DFT results

| Compound | Symmetry | System | Method | Remark | Result |
|---|---|---|---|---|---|
| GaMo4Se8 | Imm2 | - | DFT (r2SCAN) | - | energy above the convex hull 15 meV/atom; atomization energy per atom 4.21 eV/atom; mass density 6.69 g/cc |
| CaSnF6 | Fm-3m | at 4 GPa | DFT (r2SCAN) | without LO-TO splitting | highest-frequency Γ mode without LO–TO splitting 675 1/cm |
| LaAmI4 | C2/c | - | r2SCAN+rVV10 | - | average QTAIM atomic volume of La 24.4 Å³; average QTAIM atomic volume of Am 25.2 Å³; average QTAIM atomic volume of I 44.2 Å³ |
| ordered Sr0.5Ba0.5O2 | C2/m | - | DFT (PBEsol) | without LO-TO splitting | highest-frequency Γ mode without LO–TO splitting 923 1/cm |
| VCoP | Pnma | - | DFT (r2SCAN) | - | V/N 11.4 A^3/atom |
| Be3Cd2Zn2S7 | R3m | - | PET-OMAD-S (machine-learned potential) | - | lowest zone-centre optic mode frequency (negative when imaginary) 30.75 1/cm; direction-averaged lattice contribution to the thermal conductivity at 300 K 9.924 W m-1 K-1; phonon thermal conductivity κ_ph in the plane normal to c at 300 K 11.43 W m-1 K-1; lattice contribution to the c-axis thermal conductivity at 300 K 6.907 W m-1 K-1; directionally averaged lattice thermal conductivity at 300 K without isotope scattering 10.33 W m-1 K-1 |
| Y2Cu5Al5 | Pmmm | - | DFT (r2SCAN) | - | ħω_p (intraband, unscreened) 4.93 eV; lowest of the three principal unscreened plasma energies 4.72 eV; lowest bulk plasmon energy 15.02 eV; total solar absorptance of an opaque surface 42 %; VLT (10 nm film) 21 %; spectral width of the hyperbolic regime 0.00 eV |
| Sm2O2(CN2) | P-3m1 | point defect N_O | r2SCAN with HSE06 band edges | 4f levels left out | E(3+/2+) - E_VBM 0.61 eV; E_CBM - E(3+/2+) 4.44 eV; E(0/1-) - E_VBM 1.54 eV; E_CBM - E(0/1-) 3.50 eV |